Computed values

DFT-r2SCAN run on Cu₃Nb(PO₄)₄ [Pm] finished: mean Cu Bader volume = 10.5 Å³, mean Nb Bader volume = 9.7 Å³, mean P Bader volume = 2.8 Å³, mean O Bader volume = 15.3 Å³
DFT-r2SCAN run on AgAsS [Pnma], at T = 300 K finished: phonon frequency at which cumulative κ_lat reaches 50% of the total = 39 1/cm, phonon frequency at which cumulative κ_lat reaches 90% of the total = 109 1/cm
DFT-r2SCAN run on MgZnSiTe₄ [I4̄], (001)-oriented surface finished: surface energy σ = 0.4 J m-2
DFT-r2SCAN run on FeNi5Sb [P4/mmm] finished: Fe 3d contribution to N(E_F) in states per eV per Fe atom = 0.23, Ni 3d contribution to N(E_F) in states per eV per Ni atom = 0.63, Sb 5s contribution to N(E_F) in states per eV per Sb atom = 0.068, Sb 5p contribution to N(E_F) in states per eV per Sb atom = 0.17
DFT-HSE06 run on Al₃BN₂As₂ [P3m1], same cell size and shape as Al₃BN₂P₂ finished: density of states within about 0.2 eV of the Fermi energy = 0.077 states/eV per atom
r2SCAN+rVV10 run on Mg₂CdSe₃ [Cc], (133̄)-oriented surface finished: surface energy σ = 0.6 J m-2
r2SCAN+D3(BJ) run on In₂SeS [P6₃mc], two-dimensional (2D) nanosheet, 4 monolayers finished: surface electron affinity = 4.5 eV
r2SCAN+rVV10 run on K₃AgSe₄ [Immm] finished: plasma energy ħω_p = 2.46 eV, root-mean-square Fermi velocity = 3.76 ×10⁵ m/s, product of resistivity and mean free path = 36.7 ×10⁻¹⁶ Ω m², lowest Drude plasma frequency = 0.49 eV, Drude plasma energy (maximum over directions) = 4.17 eV, resistivity–mean free path product along the best axis = 13.4 ×10⁻¹⁶ Ω m²
DFT-r2SCAN run on Na3LiP2O7 [C2221] finished: lithium electric field gradient (V_zz) = 0.067 ×10²¹ V/m², η of the EFG at Li = 0.36, magnitude of the Li quadrupole coupling constant = 0.065 MHz, highest Li NQR frequency = 0.033 MHz, phosphorus electric field gradient (V_zz) = 6.43 ×10²¹ V/m², η of the EFG at P = 0.11
DFT-HSE06 run on CdS [P6₃mc], point defect Dy_Cd, site at 0 0 0, multiplicity 2, Wyckoff letter a (remark: 4f levels left out) finished: trap level E_t − E_v (0/+) = 2.16 eV, trap depth E_c − E_t (0/+) = 0.03 eV
HSE06 + SOC run on Ag₂Ga₂TeS₃ [C2], p-type carriers finished: Seebeck coefficient S at T = 900 K and doping concentration 1e+18 cm⁻³ = 765 μV/K, Seebeck coefficient S at T = 900 K and doping concentration 1e+19 cm⁻³ = 567 μV/K, Seebeck coefficient S at T = 900 K and doping concentration 1e+20 cm⁻³ = 371 μV/K, Seebeck coefficient S at T = 900 K and doping concentration 1e+21 cm⁻³ = 188 μV/K
DFT-r2SCAN run on LaCo₉Ge₄ [I4/mcm] finished: net spin moment = 0.9 μB/atom
MS2 run on Al₄SiC₄ [P6₃mc], uniaxial strain ∥ [11̄00]: +2% finished: strain energy per atom = 4.446 meV per atom, axial stress under uniaxial loading (tensile positive) = 6.401 GPa
DFT-r2SCAN run on Hf₃BN₂ [Immm] finished: mean on-site interatomic force constant (IFC) for Hf = 251 N/m, mean on-site interatomic force constant (IFC) for B = 260 N/m, mean on-site interatomic force constant (IFC) for N = 185 N/m
DFT-PBEsol run on In₂SbGaAlAs₅ [Cm] (remark: doubtful: the cell and its end members may not have kept one structure) finished: formation energy referenced to the Cm phases of In₃GaAlAs₅ and Sb₃GaAlAs₅ = 68.94 meV per atom
DFT-PBEsol run on Zr2Pd9Al [P4/mmm], Sc substituting for Zr, 1 in 4 finished: substitution energy = 0.1 eV